Simulation summary

NaBi$_2$RhO$_6$ [R3] by DFT-r2SCAN -> hole mass (in the ab plane) 1.2 m_e, hole mass (along c) 3.5 m_e